Computed values

chalcopyrite-type CuPN$_2$, -1.6% biaxial strain in the (110) plane by r²SCAN+D3(BJ) (remark: without LO-TO splitting) -> highest phonon wavenumber at q = 0 (without LO–TO splitting) 1051 cm⁻¹
α-TiNI (Pmmn) by r²SCAN+rVV10 -> energy above the hull (EAH) 0.0 meV per atom, E$_{coh}$ per atom 5.11 eV/atom, volumetric mass density 5.02 g/cm³, ΔE$_f$ with SOC -1.383 eV/atom
orthorhombic Zn$_6$SeTe$_5$ (Pmm2) by PET-MAD-S 1.6 (machine-learned potential) -> average volume per atom 27.5 A^3/atom
trigonal RbAm$_2$Cl$_6$ (P-31m) by r²SCAN+rVV10 -> minimum Am–Cl interatomic distance 2.79 Å, minimum Rb–Cl interatomic distance 3.25 Å
Fe3NiPt4 (Pmma) by DFT-r2SCAN -> EFG tensor eigenvalue V$_{zz}$ for Ni -5.10 ×10²¹ V/m², nickel electric field gradient (EFG) asymmetry parameter 0.66, Ni quadrupolar coupling constant C$_Q$ (absolute value) 20.0 MHz, maximum nickel nuclear quadrupole resonance (NQR) frequency 10.7 MHz
tetragonal Hf$_2$MnFeIr$_2$Al$_2$ (P-4m2) by PBEsol+DMFT -> largest screened d-shell local moment in the paramagnetic phase 2.190 μB, instantaneous d-shell moment (maximum over sites) 2.720 μB
IrNiSn4 (P4/mmm) by AM05 -> E$_f$ -0.28 eV/atom
orthorhombic Sr$_3$Nb$_2$CS$_4$ (Cmcm) by DFT-r2SCAN -> E$_f$ -1.78 eV/atom